First-principles data

copper manganese indium selenide Cu2MnInSe4 (#121) by DFT-r2SCAN => log moment slope with log volume 0.50, hydrostatic bulk modulus 61.2 GPa
manganese palladium arsenide MnPd2As (#225) by DFT-r2SCAN => log moment slope with log volume 0.28, hydrostatic bulk modulus 140 GPa
intermetallic FePdPtAg (#99) by DFT-r2SCAN => log moment slope with log volume 0.15, hydrostatic bulk modulus 161 GPa
intermetallic FeCo6Ni (#38) by DFT-r2SCAN => log moment slope with log volume 0.59, hydrostatic bulk modulus 198 GPa
intermetallic Nb4Mn3Fe (#47) by DFT-r2SCAN => log moment slope with log volume 2.16, hydrostatic bulk modulus 219 GPa
intermetallic Ni7Ga (#225) by DFT-r2SCAN => log moment slope with log volume 0.99, hydrostatic bulk modulus 200 GPa
Ti8TaBi2 (C2/m) by DFT-r2SCAN => log moment slope with log volume 2.76, hydrostatic bulk modulus 111 GPa
intermetallic Hf2MnCo (#225) by DFT-r2SCAN => log moment slope with log volume 2.71, hydrostatic bulk modulus 163 GPa
Co3N (P6322) by DFT-r2SCAN => log moment slope with log volume 1.43, hydrostatic bulk modulus 202 GPa
lanthanum yttrium manganese silicide La3YMn4Si4 (#99) by DFT-r2SCAN => log moment slope with log volume 0.48, hydrostatic bulk modulus 63.9 GPa
CuNiAuO4 (Imma) by r²SCAN+U => log moment slope with log volume -0.09, hydrostatic bulk modulus 162 GPa
NbCoIr2 (Cmcm) by DFT-r2SCAN => log moment slope with log volume 2.77, hydrostatic bulk modulus 275 GPa
strontium chromium cobalt phosphide SrCrCoP2 (#119) by DFT-r2SCAN => log moment slope with log volume 2.20, hydrostatic bulk modulus 66.4 GPa
intermetallic V3Cr7 (#12) by DFT-r2SCAN => log moment slope with log volume 2.45, hydrostatic bulk modulus 117 GPa
chromium manganese iron antimonide CrMnFeSb (#216) by DFT-r2SCAN => log moment slope with log volume 0.99, hydrostatic bulk modulus 104 GPa
erbium iron oxide ErFeO3 (#62) by r²SCAN+U (remark: 4f moments left out) => log moment slope with log volume 0.12, hydrostatic bulk modulus 198 GPa
strontium magnesium titanium oxide Sr4MgTi3O12 (#229) by DFT-r2SCAN => log moment slope with log volume 0.39, hydrostatic bulk modulus 155 GPa
Fe4CoSiB2 (#140) by DFT-r2SCAN => log moment slope with log volume 1.05, hydrostatic bulk modulus 209 GPa
La2Nb2Ge2N (I4/mmm) by DFT-r2SCAN => log moment slope with log volume 1.31, hydrostatic bulk modulus 99.7 GPa
yttrium manganese germanide Y2MnGe2 (#12) by DFT-r2SCAN => log moment slope with log volume 0.54, hydrostatic bulk modulus 82.5 GPa
intermetallic Sr5Ca2 (#15) by DFT-r2SCAN => log moment slope with log volume -0.71, hydrostatic bulk modulus 13.3 GPa
manganese nickel antimonide Mn2Ni9Sb (#123) by DFT-r2SCAN => log moment slope with log volume 0.77, hydrostatic bulk modulus 183 GPa
lanthanum tin nitride La9Sn3N2 (#164) by DFT-r2SCAN => log moment slope with log volume 3.00, hydrostatic bulk modulus 53.6 GPa